Computed values

At the DFT-r2SCAN level, Ca4P6Rh7 (No. 229) shows a unscreened plasma energy of free electrons of 1.93 eV, a lowest plasmon of 17.24 eV, a sunlight absorbed by an opaque piece of 45 %, a daylight through a 10 nm film of 21 % and a mean interband ε2 from 800 to 2500 nm of 33.
At the DFT-r2SCAN level, Nb2RuTa3 (No. 74) shows a unscreened plasma energy of free electrons of 5.78 eV, a least unscreened plasma energy over polarisations of 5.35 eV, a lowest plasmon of 14.50 eV, a plasmonic quality −ε1/ε2 at 633 nm of 0.09, a sunlight absorbed by an opaque piece of 34 % and a daylight through a 10 nm film of 18 %.
According to DFT-r2SCAN, AlHf2Rh5 (No. 55) has a unscreened plasma energy of free electrons of 3.21 eV, a least unscreened plasma energy over polarisations of 2.51 eV, a lowest plasmon of 14.54 eV, a sunlight absorbed by an opaque piece of 47 %, a daylight through a 10 nm film of 18 % and a width of hyperbolic range of 0.00 eV.
According to DFT-r2SCAN, CaMg3Y2 (No. 123) has a unscreened plasma energy of free electrons of 3.49 eV, a least unscreened plasma energy over polarisations of 3.17 eV, a lowest plasmon of 10.89 eV, a plasmonic quality −ε1/ε2 at 633 nm of 0.27, a sunlight absorbed by an opaque piece of 41 % and a daylight through a 10 nm film of 33 %.
According to DFT-r2SCAN, RuRh4Pt4 (I4/mmm) has a unscreened plasma energy of free electrons of 6.24 eV, a least unscreened plasma energy over polarisations of 6.18 eV, a plasmonic quality −ε1/ε2 at 633 nm of 0.97, a sunlight absorbed by an opaque piece of 18 %, a daylight through a 10 nm film of 11 % and a width of hyperbolic range of 0.00 eV.
At the DFT-r2SCAN level, B2O6Rb3Sr (No. 164) shows a unscreened plasma energy of free electrons of 0.84 eV, a least unscreened plasma energy over polarisations of 0.17 eV, a lowest plasmon of 0.55 eV, an interband onset of 0.91 eV, a width of clear window above plasmon of 0.36 eV and a sunlight absorbed by an opaque piece of 93 %.
At the DFT-r2SCAN level, AuGa2PtY (No. 129) shows a unscreened plasma energy of free electrons of 5.15 eV, a least unscreened plasma energy over polarisations of 3.26 eV, a lowest plasmon of 14.00 eV, a plasmonic quality −ε1/ε2 at 633 nm of 0.77, a sunlight absorbed by an opaque piece of 35 % and a daylight through a 10 nm film of 37 %.
At the DFT-r2SCAN level, Ru5SbSc6 (No. 71) shows a unscreened plasma energy of free electrons of 3.96 eV, a least unscreened plasma energy over polarisations of 2.61 eV, a lowest plasmon of 12.85 eV, a sunlight absorbed by an opaque piece of 44 %, a daylight through a 10 nm film of 30 % and a width of hyperbolic range of 0.00 eV.
According to DFT-r2SCAN, Al4La3Sn2 (No. 12) has a unscreened plasma energy of free electrons of 3.09 eV, a least unscreened plasma energy over polarisations of 2.57 eV, a lowest plasmon of 12.93 eV, a plasmonic quality −ε1/ε2 at 633 nm of 0.01, a sunlight absorbed by an opaque piece of 47 % and a daylight through a 10 nm film of 29 %.
According to DFT-r2SCAN, CaSc2Pd4Ga (R-3m) has a unscreened plasma energy of free electrons of 4.46 eV, a least unscreened plasma energy over polarisations of 4.39 eV, a lowest plasmon of 11.11 eV, a plasmonic quality −ε1/ε2 at 633 nm of 0.30, a sunlight absorbed by an opaque piece of 39 % and a daylight through a 10 nm film of 43 %.
According to r2SCAN+U, Ba2BiMnO6 (Fm-3m) has a unscreened plasma energy of free electrons of 2.13 eV, a sunlight absorbed by an opaque piece of 69 %, a daylight through a 10 nm film of 55 % and a mean interband ε2 from 800 to 2500 nm of 9.2.
According to DFT-r2SCAN, Ga5RhSc (No. 123) has a unscreened plasma energy of free electrons of 5.26 eV, a least unscreened plasma energy over polarisations of 4.50 eV, a lowest plasmon of 14.83 eV, a sunlight absorbed by an opaque piece of 40 %, a daylight through a 10 nm film of 19 % and a width of hyperbolic range of 0.00 eV.
At the DFT-r2SCAN level, Au3Sr7 (No. 186) shows a unscreened plasma energy of free electrons of 1.84 eV, a lowest plasmon of 3.79 eV, a width of clear window above plasmon of 0.00 eV, a plasmonic quality −ε1/ε2 at 633 nm of 0.94, a sunlight absorbed by an opaque piece of 34 % and a daylight through a 10 nm film of 49 %.
At the DFT-r2SCAN level, AuFeNi2 (No. 139) shows a unscreened plasma energy of free electrons of 6.19 eV, a least unscreened plasma energy over polarisations of 5.92 eV, a lowest plasmon of 10.38 eV, a plasmonic quality −ε1/ε2 at 633 nm of 0.48, a sunlight absorbed by an opaque piece of 32 % and a daylight through a 10 nm film of 18 %.
At the DFT-r2SCAN level, Ge3Pd9Sr (No. 12) shows a unscreened plasma energy of free electrons of 3.48 eV, a least unscreened plasma energy over polarisations of 2.97 eV, a plasmonic quality −ε1/ε2 at 633 nm of 0.34, a sunlight absorbed by an opaque piece of 38 %, a daylight through a 10 nm film of 27 % and a width of hyperbolic range of 0.00 eV.
According to DFT-r2SCAN, AgB2Pt2 (No. 139) has a unscreened plasma energy of free electrons of 5.95 eV, a least unscreened plasma energy over polarisations of 3.99 eV, a lowest plasmon of 15.59 eV, a sunlight absorbed by an opaque piece of 44 %, a daylight through a 10 nm film of 22 % and a width of hyperbolic range of 0.30 eV.
According to DFT-r2SCAN, FeMgSc2 (No. 123) has a unscreened plasma energy of free electrons of 3.88 eV, a least unscreened plasma energy over polarisations of 3.21 eV, a lowest plasmon of 12.64 eV, a plasmonic quality −ε1/ε2 at 633 nm of 0.03, a sunlight absorbed by an opaque piece of 42 % and a daylight through a 10 nm film of 25 %.
According to DFT-r2SCAN, NbRu2Y (No. 123) has a unscreened plasma energy of free electrons of 3.72 eV, a least unscreened plasma energy over polarisations of 3.42 eV, a lowest plasmon of 11.34 eV, a sunlight absorbed by an opaque piece of 43 %, a daylight through a 10 nm film of 14 % and a width of hyperbolic range of 0.00 eV.
According to DFT-r2SCAN, Cu2Sn2Y (No. 129) has a unscreened plasma energy of free electrons of 4.81 eV, a least unscreened plasma energy over polarisations of 4.09 eV, a lowest plasmon of 13.50 eV, a sunlight absorbed by an opaque piece of 41 %, a daylight through a 10 nm film of 19 % and a width of hyperbolic range of 0.00 eV.
At the DFT-r2SCAN level, Ag7Au2 (P-62m) shows a unscreened plasma energy of free electrons of 7.73 eV, a least unscreened plasma energy over polarisations of 7.61 eV, a plasmonic quality −ε1/ε2 at 633 nm of 6.8, a sunlight absorbed by an opaque piece of 12 %, a daylight through a 10 nm film of 57 % and a width of hyperbolic range of 0.00 eV.
At the DFT-r2SCAN level, CuIrRu (No. 129) shows a unscreened plasma energy of free electrons of 6.21 eV, a least unscreened plasma energy over polarisations of 4.70 eV, a plasmonic quality −ε1/ε2 at 633 nm of 0.40, a sunlight absorbed by an opaque piece of 26 %, a daylight through a 10 nm film of 9 % and a width of hyperbolic range of 0.00 eV.
At the DFT-r2SCAN level, Ca5Ir2Zn5 (No. 12) shows a unscreened plasma energy of free electrons of 3.14 eV, a least unscreened plasma energy over polarisations of 2.62 eV, a lowest plasmon of 10.91 eV, a plasmonic quality −ε1/ε2 at 633 nm of 0.35, a sunlight absorbed by an opaque piece of 39 % and a daylight through a 10 nm film of 36 %.
According to DFT-r2SCAN, Sr2Rh4GaGe3 (P-4m2) has a unscreened plasma energy of free electrons of 4.06 eV, a least unscreened plasma energy over polarisations of 3.03 eV, a lowest plasmon of 13.63 eV, a plasmonic quality −ε1/ε2 at 633 nm of 0.42, a sunlight absorbed by an opaque piece of 38 % and a daylight through a 10 nm film of 32 %.
According to DFT-r2SCAN, AgMnS4Zn2 (No. 121) has a unscreened plasma energy of free electrons of 2.09 eV, a least unscreened plasma energy over polarisations of 1.65 eV, a lowest plasmon of 1.47 eV, a width of clear window above plasmon of 0.00 eV, a sunlight absorbed by an opaque piece of 76 % and a daylight through a 10 nm film of 91 %.
At the DFT-r2SCAN level, MnCo2CuN (P4/mmm) shows a unscreened plasma energy of free electrons of 4.14 eV, a least unscreened plasma energy over polarisations of 3.08 eV, a lowest plasmon of 12.80 eV, a sunlight absorbed by an opaque piece of 48 %, a daylight through a 10 nm film of 28 % and a width of hyperbolic range of 0.00 eV.
At the DFT-r2SCAN level, InNb2Zn (No. 139) shows a unscreened plasma energy of free electrons of 5.14 eV, a least unscreened plasma energy over polarisations of 3.76 eV, a lowest plasmon of 15.94 eV, a sunlight absorbed by an opaque piece of 42 %, a daylight through a 10 nm film of 25 % and a width of hyperbolic range of 0.00 eV.
According to DFT-r2SCAN, Mg2Pd6BP (P-1) has a unscreened plasma energy of free electrons of 3.99 eV, a least unscreened plasma energy over polarisations of 2.98 eV, a plasmonic quality −ε1/ε2 at 633 nm of 0.01, a sunlight absorbed by an opaque piece of 45 %, a daylight through a 10 nm film of 27 % and a width of hyperbolic range of 0.00 eV.
According to DFT-r2SCAN, SrIrBN (P4/nmm) has a unscreened plasma energy of free electrons of 5.22 eV, a least unscreened plasma energy over polarisations of 0.44 eV, a lowest plasmon of 3.19 eV, a width of clear window above plasmon of 0.00 eV and a sunlight absorbed by an opaque piece of 41 %.
At the DFT-r2SCAN level, InPd2Ti (No. 123) shows a unscreened plasma energy of free electrons of 4.01 eV, a least unscreened plasma energy over polarisations of 2.85 eV, a lowest plasmon of 12.55 eV, a sunlight absorbed by an opaque piece of 45 %, a daylight through a 10 nm film of 23 % and a width of hyperbolic range of 0.00 eV.
According to DFT-r2SCAN, DyGe2Rh (No. 71) has a unscreened plasma energy of free electrons of 3.28 eV, a least unscreened plasma energy over polarisations of 1.94 eV, a lowest plasmon of 17.06 eV, a sunlight absorbed by an opaque piece of 49 %, a daylight through a 10 nm film of 27 % and a width of hyperbolic range of 0.00 eV.
According to DFT-r2SCAN, GdPb3 (No. 221) has a unscreened plasma energy of free electrons of 6.11 eV, a least unscreened plasma energy over polarisations of 6.05 eV, a lowest plasmon of 13.06 eV, a plasmonic quality −ε1/ε2 at 633 nm of 0.82, a sunlight absorbed by an opaque piece of 26 % and a daylight through a 10 nm film of 20 %.
According to DFT-r2SCAN, Co2CsP2 (No. 139) has a unscreened plasma energy of free electrons of 3.19 eV, a least unscreened plasma energy over polarisations of 1.02 eV, a lowest plasmon of 13.41 eV, a sunlight absorbed by an opaque piece of 60 %, a daylight through a 10 nm film of 35 % and a width of hyperbolic range of 0.24 eV.